Computed values

ordered HgSe₀.₅S₀.₅ (space group No. 115)
functional: PBEsol
cell volume per atom: 27 Å³/atom

Cs₂BrClF₂ (space group No. 107)
functional: r2SCAN
cell volume per atom: 30 Å³/atom

Th₇Pt₃ (space group No. 186)
functional: r2SCAN
cell volume per atom: 28 Å³/atom

Rb₃Ag₃P₂ (space group No. 166)
functional: r2SCAN
cell volume per atom: 29 Å³/atom

Lu₇AlC₂ (space group No. 225)
functional: r2SCAN
cell volume per atom: 22 Å³/atom

RbNaBr2 (space group R-3m)
functional: r2SCAN
cell volume per atom: 33 Å³/atom

TaNbO₅ (space group No. 6), -1.5% uniaxial strain along [100]
functional: MACE-MPA-0 (machine-learned potential)
cell volume per atom: 14 Å³/atom

NaLi₂Sb (space group No. 225)
functional: r2SCAN+rVV10
cell volume per atom: 19 Å³/atom

In₆RuO₁₂ (space group No. 148)
functional: r2SCAN
cell volume per atom: 12 Å³/atom

CrCoB2 (space group Pnma)
functional: PBE
cell volume per atom: 8 Å³/atom

spinel nickel orthogermanate
functional: r2SCAN+U
cell volume per atom: 10 Å³/atom

AcPt₂Ge (space group No. 63)
functional: r2SCAN
cell volume per atom: 22 Å³/atom

magnesium iodate (space group No. 4)
functional: HSE06
cell volume per atom: 15 Å³/atom

antiperovskite Nd₃PbN (space group No. 221)
functional: r2SCAN+rVV10
cell volume per atom: 25 Å³/atom

pyrite-type cobalt phosphosulphide
functional: r2SCAN+rVV10
cell volume per atom: 13 Å³/atom

phosphorus nitride imide (space group No. 146)
functional: r2SCAN+rVV10
cell volume per atom: 10 Å³/atom